Task: estimate the SevenNet-l3i5 (machine-learned potential) result for TaMoCo5Al intermetallic in Amm2, No. 38.
Answer: unit cell volume 196.7 Å³, number of formula units Z 2 and volume per atom 12.29 Å³

Q: What does DFT-r2SCAN give for BaTi8Sn7O24 in R3?
A: The unit cell volume (hexagonal axes) is 1909 Å³, the number of formula units Z is 3 and the volume per atom is 15.91 Å³.

Task: estimate the DFT-PBEsol result for RuPdP in F-43m.
Answer: cell volume V 169.3 Å³ and number of formula units Z 4

Task: estimate the PET-OMat-S+D3(BJ) (machine-learned potential) result for rhombohedral perovskite potassium metaniobate.
Answer: cell volume (hexagonal axes, Z = 3) 200.2 Å³ and volume per atom 13.34 Å³

Task: estimate the MACE-MPA-0 (machine-learned potential) result for perovskite O3TiY.
Answer: conventional cell volume 234.3 Å³ and number of atoms in the cell 20

Q: What does PET-OMAD-S (machine-learned potential) give for HfZr3Si4 (hafnium zirconium silicide) in Pmmm, No. 47?
A: The cell volume is 139.0 Å³ and the number of formula units Z is 1.

Q: What does r2SCAN+rVV10 give for InTaS2 (indium tantalum sulfide) in P-6m2, No. 187?
A: The cell volume V is 82.04 Å³, the number of atoms in the cell is 4 and the volume per atom is 20.51 Å³.

Task: estimate the DFT-PBEsol result for Ca4GeSe5 in I4, No. 79.
Answer: cell volume V (Z = 2) 496.8 Å³

Q: What does r2SCAN+SOC give for Ba2ZnIn in Fm-3m?
A: The volume of the conventional unit cell (16 atoms) is 587.3 Å³ and the volume per atom is 36.70 Å³.

Task: estimate the rigid-ion Morse (force field) result for SrCa3O4 in R-3m.
Answer: volume of the unit cell (hexagonal axes) 345.0 Å³ and number of atoms in the cell 24

Q: What does DFT-HSE06 give for GaO8Sb2Y in P2/c, No. 13?
A: The cell volume V (24 atoms) is 275.8 Å³.

Q: What does r2SCAN+rVV10 give for MgZrIrTl in F-43m?
A: The unit cell volume (Z = 4) is 290.4 Å³.

Q: What does DFT (LDA) give for AlILiP in R3m, No. 160?
A: The volume of the conventional unit cell (hexagonal axes, 12 atoms) is 293.3 Å³.

Q: What does SevenNet-l3i5 (machine-learned potential) give for MgZn2O3 (magnesium zinc oxide) in Cm, No. 8?
A: The unit cell volume (24 atoms) is 296.3 Å³ and the volume per atom is 12.35 Å³.

Q: What does DFT-PBE give for rock-salt titanium(IV) carbide?
A: The cell volume V (Z = 4) is 81.37 Å³ and the volume per atom is 10.17 Å³.

Q: What does DFT-r2SCAN give for Rb2BeF6 (rubidium beryllium fluoride) in Fm-3m, No. 225?
A: The conventional cell volume is 583.2 Å³ and the number of atoms in the cell is 36.

Task: estimate the DFT (LDA) result for Ta5V2 intermetallic in R-3m, No. 166.
Answer: volume of the unit cell (hexagonal axes, 21 atoms) 336.1 Å³

Q: What does SCAN give for GeSi7 in P-4m2, No. 115?
A: The cell volume V is 162.1 Å³ and the number of formula units Z is 1.

Q: What does PET-OMat-S (machine-learned potential) give for IrMoO5 (iridium molybdenum oxide) in Amm2, No. 38?
A: The cell volume V is 187.5 Å³ and the number of formula units Z is 2.

Q: What does DFT-PBEsol give for SrLa2HfO6 (strontium lanthanum hafnium oxide) in R-3, No. 148?
A: The unit cell volume (hexagonal axes) is 467.5 Å³ and the number of formula units Z is 3.

Task: estimate the DFT (LDA) result for HfZrW2Mo2 intermetallic in Imm2, No. 44.
Answer: volume of the conventional unit cell 210.1 Å³, number of formula units Z 2 and volume per atom 17.51 Å³

Q: What does DFT-r2SCAN give for silver pyrotungstate (Ag2W2O7) in Fd-3m, No. 227?
A: The unit cell volume is 1097 Å³ and the number of formula units Z is 8.

Task: estimate the rVV10 result for Pb2MnI6 (lead manganese iodide) in P-31m, No. 162.
Answer: unit cell volume 362.1 Å³ and number of formula units Z 1

Task: estimate the DFT-r2SCAN result for BaGa2Te4 (barium gallium telluride) in P4/nbm, No. 125.
Answer: volume of the unit cell 501.5 Å³ and number of formula units Z 2

Q: What does DFT-r2SCAN give for lonsdaleite (carbon) in P6_3/mmc, No. 194?
A: The volume of the unit cell is 22.68 Å³ and the number of atoms in the cell is 4.

Q: What does rVV10 give for CuC4N2H4Cl2 in C2/m, No. 12?
A: The unit-cell volume is 299.9 Å³ and the number of formula units Z is 2.

Q: What does LAK give for Ge2Pb3Si in P3m1, No. 156?
A: The unit cell volume (Z = 1) is 202.9 Å³ and the volume per atom is 33.82 Å³.

Q: What does SevenNet-0 (machine-learned potential) give for La2MnCoSi2 (lanthanum manganese cobalt silicide) in P-4m2, No. 115?
A: The unit-cell volume (Z = 1) is 122.8 Å³.

Q: What does r2SCAN+D4 give for Ga2IBr in P-1?
A: The unit cell volume is 262.4 Å³ and the number of atoms in the cell is 8.

Task: estimate the r2SCAN+rVV10 result for CdNpI6 (cadmium neptunium iodide) in P-31m, No. 162.
Answer: unit cell volume (Z = 1) 330.5 Å³

Task: estimate the PET-MAD-S 1.6 (machine-learned potential) result for InGa2PBi2 in P3m1.
Answer: volume of the conventional unit cell (6 atoms) 179.6 Å³

Q: What does DFT-PBEsol give for As4BiIn8N3 in P3m1, No. 156?
A: The unit cell volume is 383.1 Å³ and the number of atoms in the cell is 16.